First-principles data

formula	space group	theory	mean atomic volume [Å³ per atom]
Sc₄SnAsSe₂	P2/m, No. 10	DFT-r2SCAN	21.8